First-principles data

When HfIrGe in P31m, No. 157 is calculated with r²SCAN, the density is 14.93 g/cm³, the energy above competing phases is 7 meV/atom, the cohesive energy is 6.68 eV/atom and the states at Fermi level is 0.44 per eV per atom.
When VSbO₄ (vanadium antimonate) in P4̄2₁m, No. 113 is calculated with r²SCAN, the density is 5.96 g/cm³ and the cohesive energy is 5.17 eV/atom. When VSbO4 (P42/mnm) is measured, the density is 5980 kg/m³.
When LaGeI in P-3m1 is calculated with PBE, the density is 5.24 g/cm³, the energy above competing phases is -9 meV/atom, the cohesive energy is 4.24 eV/atom and the states at Fermi level is 0.41 per eV per atom.
When Pb₅Ge₃O₁₁ (PGO) in P6̄, No. 174 is calculated with r²SCAN, the density is 7.32 g/cm³, the energy above competing phases is 1 meV/atom and the cohesive energy is 4.56 eV/atom. Experiment gives Pb5Ge3O11 (P3) a density of 7.33 g/cm³ (single crystal).
When Li₂Pd in I4/mcm, No. 140 is calculated with r²SCAN, the density is 4.05 g/cm³, the energy above competing phases is 43 meV/atom and the states at Fermi level is 0.25 per eV per atom.
We ran r²SCAN on Li₂RhPb in F4̄3m, No. 216 and found that its density is 8.33 g/cm³, its energy above competing phases is -8 meV/atom, its cohesive energy is 3.19 eV/atom and its states at Fermi level is 0.46 per eV per atom.
We ran r²SCAN+rVV10 on SbCl₅ (antimony(V) chloride) in P6₃/mmc, No. 194 and found that its density is 2.70 g/cm³, its energy above competing phases is 30 meV/atom and its cohesive energy is 2.44 eV/atom.
When Fe2OF4 in P-1 is calculated with r²SCAN+U, the density is 4.24 g/cm³ and the energy above competing phases is 17 meV/atom.
We ran r²SCAN+rVV10 on LaSbTe in P4/nmm, No. 129 and found that its density is 6.92 g/cm³, its energy above competing phases is 6 meV/atom, its cohesive energy is 4.67 eV/atom and its states at Fermi level is 0.23 per eV per atom.
When rock-salt barium monotelluride (+1% biaxial strain in the (001) plane) is calculated with PBEsol, the density is 5.155 g/cm³, the mean distance to the nearest neighbour is 3.466 Å, the shortest distance from Ba to its first shell of neighbours is 3.466 Å, the longest distance from Ba to its first shell of neighbours is 3.509 Å and the strain normal to the (001) plane is -0.220 %. In experiments on unstrained BaTe (Fm-3m), the density is 5.13 g/cm³ (298 K).
When CaGd2CBr3 in I4122 is calculated with r²SCAN+rVV10, the density is 5.85 g/cm³, the energy above competing phases is 116 meV/atom, the cohesive energy is 4.81 eV/atom and the states at Fermi level is 0.18 per eV per atom.
We ran r²SCAN on Nb₂SiB₂ in P6₃/mmc, No. 194 (no spin) and found that its density is 6.49 g/cm³, its cohesive energy is 6.67 eV/atom and its states at Fermi level is 0.31 per eV per atom.
When AuCu2In in P-3m1 is calculated with PBEsol, the density is 11.56 g/cm³, the mean distance to the nearest neighbour is 2.661 Å, the lattice constant a is 2.971 Å, the lattice constant c is 8.245 Å and the mean distance from the Cu site to its 12 nearest neighbours is 2.827 Å.
We ran r²SCAN on OsBeSi in Pnma and found that its density is 10.74 g/cm³, its energy above competing phases is 88 meV/atom, its cohesive energy is 5.96 eV/atom and its states at Fermi level is 0.02 per eV per atom.
We ran r²SCAN on Ca₈CoCu₇Sn₈ in P3m1, No. 156 and found that its density is 5.54 g/cm³, its energy above competing phases is 53 meV/atom, its cohesive energy is 3.56 eV/atom and its states at Fermi level is 0.51 per eV per atom.
When K3HTeO5 in P1 is calculated with r²SCAN+rVV10, the density is 3.34 g/cm³, the energy above competing phases is 7 meV/atom and the cohesive energy is 3.75 eV/atom.
When Zr₂AlC MAX phase is calculated with r²SCAN, the density is 5.29 g/cm³, the energy above competing phases is 39 meV/atom, the cohesive energy is 6.39 eV/atom and the states at Fermi level is 0.29 per eV per atom. Experiment gives it a density of 5.3 g/cm³ (theoretical density from lattice parameters).
We ran r²SCAN on NaInAl2S4 in P4/mcc and found that its density is 3.10 g/cm³, its energy above competing phases is 29 meV/atom and its cohesive energy is 4.00 eV/atom.
We ran r²SCAN+rVV10 on Na₂Ca₂Eu in P3̄m1, No. 164 and found that its density is 2.25 g/cm³, its energy above competing phases is 33 meV/atom, its cohesive energy is 1.79 eV/atom and its states at Fermi level is 0.91 per eV per atom.
We ran r²SCAN on RbBaNi2H6 in Fm-3m and found that its density is 5.14 g/cm³, its energy above competing phases is 144 meV/atom, its cohesive energy is 2.82 eV/atom and its states at Fermi level is 0.14 per eV per atom.
We ran r²SCAN on VO (vanadium(II) oxide) in P6₃/mmc, No. 194 and found that its density is 5.26 g/cm³ and its cohesive energy is 5.64 eV/atom. Measurements on VO (Fm-3m) find a density of 5.55 g/cm³ (298 K) and a cohesive energy of 1195 kJ/mol (heats of formation).
We ran r²SCAN+rVV10 on NaZn₄P₃ in P4/mmm, No. 123 and found that its density is 4.18 g/cm³, its energy above competing phases is 78 meV/atom and its cohesive energy is 2.61 eV/atom.
We ran r²SCAN on TaP (tantalum monophosphide) in I4₁md, No. 109 and found that its density is 11.19 g/cm³, its energy above competing phases is -189 meV/atom, its cohesive energy is 6.70 eV/atom and its states at Fermi level is 0.04 per eV per atom. Experiment gives it a density of 10.9 g/cm³ (NbAs type).
We ran r²SCAN on KAuF₆ (potassium hexafluoroaurate(V)) in R3̄, No. 148 and found that its density is 4.98 g/cm³, its energy above competing phases is -124 meV/atom and its cohesive energy is 2.89 eV/atom.